First-principles data

crystal & symmetry & functional & result \\
\hline
La-Ni-Zn compound La₄NiZn₃ & P4/mmm & DFT-r2SCAN & mean Bader charge (La) 1.14 e; mean Bader charge (Ni) -1.32 e; mean Bader charge (Zn) -1.08 e \\
C₂₁H₁₆N₂ & P1̄ & r2SCAN+rVV10 & mean Bader charge (C) 0.06 e; mean Bader charge (H) 0.08 e; mean Bader charge (N) -1.23 e \\
MgTi₂O₂(PO₄)₂ & Fdd2 & DFT-r2SCAN & mean Bader charge (Mg) 1.80 e; mean Bader charge (Ti) 2.36 e; mean Bader charge (P) 3.89 e; mean Bader charge (O) -1.43 e \\
W-Mo compound WMo & P4/nmm & DFT-r2SCAN & mean Bader charge (W) -0.06 e; mean Bader charge (Mo) 0.06 e \\
barium strontium bromide Ba₃SrBr₈ & I4/mmm & r2SCAN+rVV10 & mean Bader charge (Ba) 1.58 e; mean Bader charge (Sr) 1.63 e; mean Bader charge (Br) -0.80 e \\
rubidium thallium indium chloride Rb₂TlInCl₆ & P2₁/c & r2SCAN+rVV10 & mean Bader charge (Rb) 0.88 e; mean Bader charge (Tl) 0.75 e; mean Bader charge (In) 1.74 e; mean Bader charge (Cl) -0.71 e \\
C₁₀H₁₄Cl₂N₂O₂Pd & P1̄ & r2SCAN+rVV10 & mean Bader charge (N) -0.62 e; mean Bader charge (H) 0.08 e; mean Bader charge (Pd) 0.78 e; mean Bader charge (C) 0.20 e; mean Bader charge (O) -0.76 e; mean Bader charge (Cl) -0.55 e \\
strontium platinum germanide SrPtGe₃ & I4mm & DFT-r2SCAN & mean Bader charge (Sr) 1.42 e; mean Bader charge (Pt) -1.20 e; mean Bader charge (Ge) -0.07 e \\
Ni-Pt-Ag compound NiPt₂Ag & R3m & DFT-r2SCAN & mean Bader charge (Ni) 0.48 e; mean Bader charge (Pt) -0.32 e; mean Bader charge (Ag) 0.16 e \\
Na₆MnI₂Br₆ & Fm3̄m & r2SCAN+U+rVV10 & mean Bader charge (Na) 0.87 e; mean Bader charge (Mn) 1.36 e; mean Bader charge (I) -0.84 e; mean Bader charge (Br) -0.82 e \\
YNiO3 & Pnma & r2SCAN+U & mean Bader charge (Y) 2.25 e; mean Bader charge (Ni) 1.42 e; mean Bader charge (O) -1.23 e \\
C₁₀H₅IO₃ & P1̄ & r2SCAN+rVV10 & mean Bader charge (C) 0.28 e; mean Bader charge (H) 0.12 e; mean Bader charge (O) -1.19 e; mean Bader charge (I) 0.20 e \\
CaFe4O6 & Cmcm & r2SCAN+U & mean Bader charge (Ca) 1.58 e; mean Bader charge (Fe) 1.65 e; mean Bader charge (O) -1.36 e \\
hydrogen sulphide (H₂S) & I4₁/acd & r2SCAN+rVV10 & mean Bader charge (H) 0.01 e; mean Bader charge (S) -0.01 e \\
Fe-Co compound FeCo₄ & I4/mmm & DFT-r2SCAN & mean Bader charge (Fe) 0.26 e; mean Bader charge (Co) -0.07 e \\
C₁₁H₁₄Ag₂I₃NS₂ & P1̄ & r2SCAN+rVV10 & mean Bader charge (Ag) 0.32 e; mean Bader charge (C) 0.04 e; mean Bader charge (N) -1.31 e; mean Bader charge (H) 0.06 e; mean Bader charge (S) 0.37 e; mean Bader charge (I) -0.45 e \\
La-Pd-Au compound LaPd₄Au₂ & I4/mmm & DFT-r2SCAN & mean Bader charge (La) 1.67 e; mean Bader charge (Pd) -0.27 e; mean Bader charge (Au) -0.29 e \\
VSbO4 & I41md & DFT-r2SCAN & mean Bader charge (V) 1.99 e; mean Bader charge (Sb) 3.07 e; mean Bader charge (O) -1.26 e \\
C6H16F2N2O6SU & P-1 & r2SCAN+rVV10 & mean Bader charge (N) -1.15 e; mean Bader charge (H) 0.21 e; mean Bader charge (U) 3.15 e; mean Bader charge (C) 0.11 e; mean Bader charge (O) -1.24 e; mean Bader charge (S) 4.08 e \\
BaSrZn₂O₂Te₂ & P3m1 & DFT-r2SCAN & mean Bader charge (Ba) 1.50 e; mean Bader charge (Sr) 1.58 e; mean Bader charge (Zn) 0.78 e; mean Bader charge (O) -1.40 e; mean Bader charge (Te) -0.92 e \\
Sc-Pd-Au compound Sc₄Pd₅Au & C2/m & DFT-r2SCAN & mean Bader charge (Sc) 1.63 e; mean Bader charge (Pd) -1.08 e; mean Bader charge (Au) -1.11 e \\
Sc₁₀Ge₃Bi₃ & P6̄2m & DFT-r2SCAN & mean Bader charge (Sc) 1.27 e; mean Bader charge (Ge) -2.26 e; mean Bader charge (Bi) -1.98 e \\
SnMo6S8 & R-3 & DFT-r2SCAN & mean Bader charge (Sn) 1.20 e; mean Bader charge (Mo) 1.02 e; mean Bader charge (S) -0.91 e \\
Ba-Pt-In compound Ba₃Pt₈In & R3m & DFT-r2SCAN & mean Bader charge (Ba) 1.25 e; mean Bader charge (Pt) -0.56 e; mean Bader charge (In) 0.71 e \\
Pt-Cu-Au compound Pt₃Cu₆Au & P2₁/m & DFT-r2SCAN & mean Bader charge (Pt) -0.48 e; mean Bader charge (Cu) 0.31 e; mean Bader charge (Au) -0.43 e \\
Sc-Hf compound ScHf & R3̄m & DFT-r2SCAN & mean Bader charge (Sc) 0.72 e; mean Bader charge (Hf) -0.53 e \\
C₁₀H₁₃N₃O & P1̄ & r2SCAN+rVV10 & mean Bader charge (C) 0.40 e; mean Bader charge (H) 0.08 e; mean Bader charge (O) -1.15 e; mean Bader charge (N) -1.31 e \\
hafnium titanium antimonide HfTi₃Sb₂ & Pmc2₁ & DFT-r2SCAN & mean Bader charge (Hf) 1.10 e; mean Bader charge (Ti) 0.89 e; mean Bader charge (Sb) -1.89 e \\
Pd-Zn-Bi compound Pd₁₅Zn₄Bi & P4/mmm & DFT-r2SCAN & mean Bader charge (Pd) -0.20 e; mean Bader charge (Zn) 0.57 e; mean Bader charge (Bi) 0.72 e \\
C12H9GdN2O8 & Cc & r2SCAN+rVV10 & mean Bader charge (N) -1.34 e; mean Bader charge (H) 0.40 e; mean Bader charge (Gd) 2.28 e; mean Bader charge (C) 0.58 e; mean Bader charge (O) -1.27 e \\
Sr-Au-Sn compound Sr₂AuSn₆ & Amm2 & DFT-r2SCAN & mean Bader charge (Sr) 1.38 e; mean Bader charge (Au) -1.14 e; mean Bader charge (Sn) -0.27 e \\
TiIrPtZn & F-43m & DFT-r2SCAN & mean Bader charge (Ti) 1.63 e; mean Bader charge (Ir) -1.11 e; mean Bader charge (Pt) -1.06 e; mean Bader charge (Zn) 0.54 e \\